First-principles data

r²SCAN with HSE06 band edges run on ZrCo2 on Si(110) (remark: this method failed its lab check) finished: n-SBH = 0.40 eV, p-SBH = 0.72 eV
r²SCAN with HSE06 band edges run on Zr3Si2/Si(100) Schottky junction, with interfacial Te (remark: this method failed its lab check) finished: n-SBH = 0.28 eV, p-SBH = 0.84 eV
r²SCAN+rVV10 with HSE06 band edges run on Au(111)/rutile-structured SnO2(101) stack finished: n-SBH = 0.0654 eV; vs experimental value: Au on SnO2: Schottky barrier for electrons 0.98 eV (298 K, photoresponse)
r²SCAN+rVV10 with HSE06 band edges run on cubic NiAl(110)/cubic InSb(110) Schottky contact (remark: this method failed a lab check: a barrier's change between two metals on one substrate) finished: n-SBH = -0.27 eV, p-SBH = 0.35 eV
r²SCAN+rVV10 with HSE06 band edges run on orthorhombic NiSb2(101)/tetragonal Rb2HgO2(001) Schottky contact (remark: this method failed a lab check: a barrier's change between two metals on one substrate) finished: n-SBH = 2.66 eV, p-SBH = 0.736 eV
r²SCAN+rVV10 with HSE06 band edges run on Fm-3m ThN(111) on P212121 As2O5(101) (remark: this method failed a lab check: a barrier's change between two metals on one substrate) finished: n-SBH = -0.14 eV, p-SBH = 3.93 eV
r²SCAN+rVV10 with HSE06 band edges run on Bi(0001)/orthorhombic perovskite-structured YAlO3(010) stack finished: n-SBH = 3.84 eV
r²SCAN+rVV10 with HSE06 band edges run on Ru(0001)/rock salt-structured NaF(110) stack finished: n-SBH = 3.83 eV